Simulation summary

r2SCAN gives a (10-10) slab of hexagonal Nb$_{3}$AsTe$_{3}$ (No. 176) (Te termination above Nb) a surface energy per unit area of 0.73 J/m^2.
r2SCAN predicts that a (10-11) slab of hexagonal chromium nitride CrN$_{2}$ (No. 194) (no spin) (remark: may be polar) has a surface energy per unit area of 2.79 J/m^2.
r²SCAN+U predicts that a (01-13) slab of trigonal lead manganese vanadium oxide Pb$_{3}$Mn$_{5}$V$_{2}$O$_{16}$ (No. 164) (remark: perhaps lowered by a distortion) has a surface energy per unit area of 0.72 J/m^2.
r²SCAN+U gives a (10-1) slab of monoclinic barium vanadium oxide BaV$_{3}$O$_{8}$ (No. 11) (O termination above V, O, 2 O and VO$_{2}$) a surface energy per unit area of 0.51 J/m^2.
HISS gives a (11-20) slab of hexagonal cadmium tin sulfide CdSnS$_{2}$ (No. 186) (6.0 Å film) (remark: doubtful: it includes the strain energy of another functional's geometry) a surface energy per unit area of 0.23 J/m^2.
r2SCAN predicts that a (110) slab of tetragonal tungsten phosphide W$_{3}$P (No. 121) has a surface energy per unit area of 1.76 J/m^2.
r2SCAN predicts that a (211) slab of tetragonal lanthanum scandium aluminum oxide La$_{2}$ScAlO$_{6}$ (No. 87) has a surface energy per unit area of 1.41 J/m^2.
r2SCAN gives the (10-12) surface of LiRh3Ge6 (P-3m1) a surface energy per unit area of 0.76 J/m^2.
r2SCAN predicts that a (11-20) slab of rhombohedral Fe-Ga compound FeGa (No. 166) (2 Ga termination above Fe$_{2}$Ga$_{2}$) has a surface energy per unit area of 1.38 J/m^2.
r2SCAN gives a (11-21) slab of hexagonal Ti$_{6}$O$_{12}$BN (No. 174) a surface energy per unit area of 1.25 J/m^2.
r2SCAN predicts that a (100) slab of galena (PbS) (No. 225) has a surface energy per unit area of 0.25 J/m^2.
MACE-MPA-0 (machine-learned potential) predicts that the (110) surface of MgYPdAg (F-43m) (16.8 Å film) has a surface energy per unit area of 0.80 J/m^2.
r2SCAN gives a (001) slab of tetragonal Sc-V-Co-Bi compound ScVCo$_{2}$Bi$_{2}$ (No. 122) (no spin) a surface energy per unit area of 1.43 J/m^2.
r2SCAN predicts that a (210) slab of cubic hafnium molybdenum nitride Hf$_{3}$MoN$_{4}$ (No. 221) has a surface energy per unit area of 2.13 J/m^2.
r2SCAN predicts that a (100) slab of tetragonal hafnium vanadium silicide HfVSi (No. 129) (HfVSi termination above HfVSi) has a surface energy per unit area of 2.78 J/m^2.
r²SCAN+rVV10 predicts that a (102) slab of tetragonal silver beryllium tin sulfide Ag$_{2}$BeSnS$_{4}$ (No. 121) has a surface energy per unit area of 0.63 J/m^2.
r2SCAN predicts that the (103) surface of AgInGeS4 (I-4) has a surface energy per unit area of 0.47 J/m^2.
r2SCAN gives the (10-10) surface of CaCuAs (P-62m) (17.5 Å film) a surface energy per unit area of 1.02 J/m^2.
r²SCAN+rVV10 predicts that a (0001) slab of trigonal CaBe$_{2}$N$_{2}$H$_{6}$F$_{6}$ (No. 147) has a surface energy per unit area of 0.53 J/m^2.
r2SCAN predicts that a (0001) slab of trigonal ordered Ba$_{0.5}$Sr$_{0.5}$V$_{2}$N$_{4}$ (No. 162) (remark: may be polar) has a surface energy per unit area of 1.44 J/m^2.
r2SCAN predicts that a (001) slab of monoclinic Cs$_{3}$Lu$_{2}$Ge$_{3}$TaTeO$_{16}$ (No. 8) (remark: may be polar) has a surface energy per unit area of 0.78 J/m^2.
r²SCAN+rVV10 predicts that a (113) slab of tetragonal niobium platinum silicide NbPt$_{5}$Si (No. 123) has a surface energy per unit area of 1.96 J/m^2.
r2SCAN gives the (101) surface of SmAuGa (Pnma) a surface energy per unit area of 1.02 J/m^2.
r2SCAN gives a (114) slab of tetragonal Co-Pd compound CoPd$_{7}$ (No. 139) a surface energy per unit area of 1.56 J/m^2.
r²SCAN+rVV10 predicts that a (201) slab of cubic silver telluride AgTe$_{2}$ (No. 205) has a surface energy per unit area of 0.48 J/m^2.
r2SCAN predicts that a (211) slab of L21 AlTaCo$_{2}$ has a surface energy per unit area of 3.13 J/m^2.
r2SCAN predicts that a (131) slab of orthorhombic titanium tantalum molybdenum boride Ti$_{3}$Ta$_{2}$MoB$_{4}$ (No. 38) has a surface energy per unit area of 3.14 J/m^2.
HSE06 predicts that a (100) slab of tetragonal Rh-Pt compound RhPt (No. 129) (10.9 Å film) (remark: doubtful: it includes the strain energy of another functional's geometry) has a surface energy per unit area of 2.35 J/m^2.
r2SCAN predicts that the (10-12) surface of Li4MgAu (P3m1) has a surface energy per unit area of 0.57 J/m^2.
r2SCAN predicts that a (310) slab of tetragonal iron nickel boride Fe$_{2}$NiB (No. 82) has a surface energy per unit area of 2.59 J/m^2.
r²SCAN+rVV10 gives a (100) slab of tetragonal lanthanum tin oxide LaSnO (No. 129) a surface energy per unit area of 0.91 J/m^2.
r2SCAN predicts that a (100) slab of orthorhombic In$_{3}$SbTe$_{2}$ (No. 71) (8.6 Å film) has a surface energy per unit area of 0.36 J/m^2.